| Crystal | Space group | System | Method | Remark | Specific surface energy [J/m2] |
|---|---|---|---|---|---|
| NiSn4 | P3121 | (10-12) surface, no spin | DFT (r2SCAN) | - | 0.43 |
| Sr2Ag5Cd5 | Pmmm | (013) surface | DFT (r2SCAN) | - | 0.75 |
| PdCu6Au5 | P4/mmm | (106) surface | DFT (r2SCAN) | - | 1.23 |
| BeAl4Te7 | P21 | (10-1)-oriented surface | DFT (r2SCAN) | may be polar | 0.41 |
| NaCdVO4 | Cmcm | (110)-oriented surface, terminated by half a layer of Cd, with O beneath | DFT (r2SCAN) | - | 0.79 |
| Re3Pt4 | P63/m | (12-30)-oriented surface | DFT (r2SCAN) | - | 2.39 |
| spinel Y2CdSe4 | Fd-3m | (100)-oriented surface, another cut of the same face | DFT (r2SCAN) | may be polar | 0.65 |
| ordered Sb2Te0.5Se2.5 | Pmn21 | (010)-oriented surface | r²SCAN+rVV10 | - | 0.20 |
| ZrRh2 | Pnma | (100)-oriented surface, 8.3 Å thick film | HSEsol | doubtful: it includes the strain energy of another functional's geometry | 2.36 |
| MgAu2SnS4 | P-42m | (112)-oriented surface | DFT (r2SCAN) | - | 0.15 |
| VSCl | C2/m | (201)-oriented surface | r²SCAN+D4 | - | 0.27 |
| ZnC6O8N2·2H2O | C2/c | (10-1)-oriented surface | r²SCAN+rVV10 | - | 0.30 |